{"formula": "trigonal HfN3Ti2", "sg": "P-3m1", "case": "(10-12) slab", "xc": "r²SCAN", "surface energy [J/m²]": 1.51}
{"formula": "cubic O8SnSr6", "sg": "Fm-3m", "case": "(311) slab", "xc": "r²SCAN", "surface energy [J/m²]": 1.12}
{"formula": "hexagonal Ba2CuLiP2", "sg": "P-6m2", "case": "(11-20) slab, d_slab = 4.3 Å", "xc": "PBEsol", "surface energy [J/m²]": 0.61}
{"formula": "BiInTe", "sg": "P3m1", "case": "(10-15) surface", "xc": "r²SCAN+rVV10", "surface energy [J/m²]": 0.45}
{"formula": "rhombohedral Ag2Te3", "sg": "R-3m", "case": "(01-12) slab", "xc": "r²SCAN+rVV10", "surface energy [J/m²]": 0.42}
{"formula": "rhombohedral CoOs3Sb4Ta3Ti", "sg": "R3m", "case": "(01-12) slab, without spin polarization", "xc": "r²SCAN", "remark": "may be polar", "surface energy [J/m²]": 2.07}
{"formula": "LiCu2", "sg": "Fd-3m", "case": "(111) surface", "xc": "r²SCAN", "surface energy [J/m²]": 1.20}
{"formula": "hexagonal B8C4N2Ta4Ti3W3", "sg": "P-6m2", "case": "(10-17) slab", "xc": "r²SCAN", "surface energy [J/m²]": 3.19}
{"formula": "trigonal Ge3Se2Te", "sg": "P3m1", "case": "(10-13) slab", "xc": "r²SCAN+rVV10", "surface energy [J/m²]": 0.36}
{"formula": "rhombohedral IrMn3Ta2", "sg": "R-3m", "case": "(01-15) slab", "xc": "r²SCAN", "surface energy [J/m²]": 2.48}
{"formula": "tetragonal AlCuHg2S4", "sg": "I-4", "case": "(102) slab", "xc": "r²SCAN", "surface energy [J/m²]": 0.44}
{"formula": "tetragonal Al2SiTe", "sg": "I-42d", "case": "(110) slab", "xc": "r²SCAN", "surface energy [J/m²]": 0.73}